Calculated properties

Crystal	Space group	Theory	Remark	Result
Cm6TeO12	R-3	r²SCAN	-	distance to the convex hull 0.0 meV per atom; cohesive energy 6.22 eV per atom; crystal density 10.54 g/cm^3; net magnetisation 0.00 μB per formula unit; formation energy with SOC -3.086 eV per atom
C10H8I3InO2	P-1	r²SCAN+rVV10	-	distance to the convex hull 225 meV per atom; cohesive energy 4.72 eV per atom; crystal density 2.90 g/cm^3; formation energy with SOC -0.195 eV per atom
KPbPO$_{4}$	Pnma, No. 62	r²SCAN	-	distance to the convex hull 0.0 meV per atom; cohesive energy 4.85 eV per atom; crystal density 5.37 g/cm^3; formation energy with SOC -2.174 eV per atom
huntite-type yttrium iron borate	R32, No. 155	r²SCAN+U	-	distance to the convex hull 17 meV per atom; crystal density 4.09 g/cm^3
C$_{16}$H$_{12}$BrN$_{3}$S	P$\bar{1}$, No. 2	r²SCAN+rVV10	-	distance to the convex hull 326 meV per atom; cohesive energy 5.07 eV per atom; crystal density 1.72 g/cm^3
C8H4FN3O3	P-1	r²SCAN+rVV10	-	distance to the convex hull 382 meV per atom; cohesive energy 5.25 eV per atom; crystal density 1.85 g/cm^3
C$_{16}$H$_{24}$MgN$_{2}$O$_{8}$	P$\bar{1}$, No. 2	r²SCAN+rVV10	-	distance to the convex hull 176 meV per atom; cohesive energy 4.66 eV per atom; crystal density 1.47 g/cm^3
K2YInCl6	R3	r²SCAN+rVV10	-	distance to the convex hull 66 meV per atom; cohesive energy 3.86 eV per atom; crystal density 2.55 g/cm^3
MoSe4Br	P-1	r²SCAN+rVV10	-	distance to the convex hull 0.0 meV per atom; cohesive energy 3.49 eV per atom; crystal density 5.36 g/cm^3
Rb5AuCl4	I4/mmm	r²SCAN+rVV10	-	distance to the convex hull 33 meV per atom; cohesive energy 3.17 eV per atom; crystal density 3.53 g/cm^3; formation energy with SOC -1.830 eV per atom
C17H17N3	P-1	r²SCAN+rVV10	-	distance to the convex hull 179 meV per atom; cohesive energy 5.01 eV per atom; crystal density 1.31 g/cm^3
Sr3Fe2O5	Immm	r²SCAN+U	-	distance to the convex hull 15 meV per atom; crystal density 5.18 g/cm^3
CH$_{7}$N$_{7}$O$_{4}$	P$\bar{1}$, No. 2	r²SCAN+rVV10	-	distance to the convex hull 482 meV per atom; cohesive energy 3.84 eV per atom; crystal density 1.78 g/cm^3
C11H12O7S	P21/m	r²SCAN+rVV10	-	distance to the convex hull 168 meV per atom; cohesive energy 4.90 eV per atom; crystal density 1.63 g/cm^3
Nd₂US₅	Pnma, no. 62	r²SCAN	4f levels left out	distance to the convex hull 0.0 meV per atom; crystal density 6.23 g/cm^3; net magnetic moment excluding 4f moments 2 μB per formula unit
In(O$_{2}$)F$_{4}$	C2/m, No. 12	r²SCAN+rVV10	-	distance to the convex hull 38 meV per atom; cohesive energy 3.33 eV per atom; crystal density 4.41 g/cm^3